DFT results

| Crystal | Symmetry | Theory | Remark | Result |
|---|---|---|---|---|
| PbZnSe$_2$ | No. 8 | WC | - | cell volume V (16 atoms) 449.7 Å³ |
| Lu2TaO4(AsO4) | I-4m2 | DFT-r2SCAN | - | unit-cell volume 322.1 Å³; number of formula units Z 2; volume per atom 13.42 Å³ |
| Sc$_6$Al$_2$N | No. 225 | DFT-PBEsol | - | unit cell volume 677.5 Å³; number of atoms in the cell 36 |
| TaNiGe2 | P4/mmm | DFT-PBEsol | - | conventional cell volume (Z = 1) 57.46 Å³ |
| LaNiBi$_2$ | No. 11 | DFT-r2SCAN | - | conventional cell volume 211.3 Å³; number of formula units Z 2 |
| RhCo | No. 141 | r²SCAN+rVV10 | - | unit-cell volume 101.1 Å³; number of formula units Z 4 |
| NiRu$_2$Pt | No. 25 | DFT-r2SCAN | - | cell volume (Z = 1) 53.08 Å³ |
| Si2HCl5 | P21/c | PET-MAD-S 1.6+D3(BJ) (machine-learned potential) | - | unit cell volume 837.9 Å³; number of atoms in the cell 32 |
| X1-gadolinium orthosilicate | - | DFT-r2SCAN | - | volume of the conventional unit cell (32 atoms) 414.4 Å³; volume per atom 12.95 Å³ |
| In$_4$GaSc$_3$N$_8$ | No. 156 | PET-OMat-S (machine-learned potential) | - | unit cell volume 239.6 Å³; number of formula units Z 1 |
| Y$_4$Rh$_2$Au | No. 166 | DFT-r2SCAN | - | volume of the conventional unit cell (hexagonal axes, Z = 3) 491.2 Å³; volume per atom 23.39 Å³ |
| TiIrRhAl | No. 119 | PET-OMat-S (machine-learned potential) | - | volume of the unit cell (Z = 2) 115.2 Å³ |
| Mg$_2$NaAlTe$_4$ | No. 121 | PBEsol+D3(BJ) | doubtful: it relaxed to a cell whose proportions differ from the given one's by over 8% | unit-cell volume 508.3 Å³; number of formula units Z 2 |
| iodine(III) fluoride (IF$_3$) | No. 2 | rev-vdW-DF2 | doubtful: it relaxed to a cell whose proportions differ from the given one's by over 8% | cell volume V (8 atoms) 135.8 Å³; volume per atom 16.97 Å³ |
| In$_2$Al$_3$As$_4$P | No. 160 | DFT-PBEsol | - | unit cell volume (hexagonal axes) 730.0 Å³; number of formula units Z 3 |
| TaWN$_2$ | No. 156 | optB88-vdW | - | volume of the unit cell (8 atoms) 100.6 Å³ |
| CaAg$_2$SiS$_4$ | No. 23 | MACE-MPA-0 (machine-learned potential) | - | volume of the unit cell (Z = 2) 340.5 Å³ |
| PtIn$_7$Se$_{20}$ | No. 1 | r²SCAN+rVV10 | - | cell volume V (Z = 1) 781.8 Å³; volume per atom 27.92 Å³ |
| Al$_2$PSb | No. 160 | DFT (LDA) | - | unit cell volume (hexagonal axes) 581.6 Å³; number of formula units Z 6 |
| NbRhGe | Pnma | r²SCAN+rVV10 | - | unit-cell volume (12 atoms) 183.1 Å³; volume per atom 15.26 Å³ |
| LiNi$_2$H$_3$P$_4$O$_{14}$ | No. 9 | r²SCAN+U | - | cell volume V 1037 Å³; number of atoms in the cell 96 |
| VSe2I2 | C2/m | r²SCAN+rVV10 | - | conventional cell volume 588.4 Å³; number of atoms in the cell 20 |
| Al$_8$P$_2$Bi$_3$Sb$_3$ | No. 156 | DFT-r2SCAN | - | unit cell volume 447.8 Å³; number of formula units Z 1; volume per atom 27.99 Å³ |
| YSc$_2$Pd$_3$ | No. 123 | MACE-MPA-0 (machine-learned potential) | - | unit cell volume (6 atoms) 116.1 Å³; volume per atom 19.35 Å³ |